Sc2MgPd (P4/mmm)
functional: r²SCAN
real part of the dielectric function at 633 nm: -3.2
imaginary part of the dielectric function at 633 nm: 14

AlSrGeH (P3m1, trigonal)
functional: r²SCAN
NLO coefficient d_powder: 95.5 pm/V
largest nonlinear optical coefficient d with fundamental and second harmonic polarised in the same direction: 187 pm/V
Miller's ratio: 0.085 pm/V

Pu3AgK2O12 (C2/m, monoclinic)
functional: r²SCAN
minimum Pu–O interatomic distance: 1.77 Å
minimum Ag–O interatomic distance: 2.39 Å
minimum K–O interatomic distance: 2.62 Å

Cd2CaSb2 (P-3m1, trigonal), at a temperature of 300 K
functional: r²SCAN+rVV10
κ_L ∥ a (within one 100 nm grain): 1.6 W m⁻¹ K⁻¹
b-axis lattice thermal conductivity of a single 100 nm grain: 1.6 W m⁻¹ K⁻¹
lattice thermal conductivity along the c axis within a single 100 nm grain: 1.1 W m⁻¹ K⁻¹

MnCa3Br8 (R-3m, rhombohedral)
functional: r²SCAN+U+rVV10
E_exf per unit area: 10.5 meV/Å²
per-atom exfoliation energy: 52 meV per atom
ionization potential (IP) of the isolated layer: 7.29 eV
single-layer electron affinity: 2.99 eV

WHfScO6 (P42nm, tetragonal)
functional: r²SCAN+U
bulk modulus B: 221 GPa

Tm2PrK3Se6 (C2/m, monoclinic)
functional: r²SCAN+rVV10
avg. Bader charge (K): 0.80 e
avg. Bader charge (Pr): 1.90 e
avg. Bader charge (Tm): 1.92 e
avg. Bader charge (Se): -1.35 e

MnK5Cl8 (Cmmm, orthorhombic)
functional: r²SCAN+U+rVV10
principal component of the electric field gradient at the manganese site: -3.84 ×10²¹ V/m²
asymmetry parameter η of the Mn EFG tensor: 0.02
Mn quadrupolar coupling magnitude: 30.6 MHz
highest NQR transition frequency for Mn: 9.19 MHz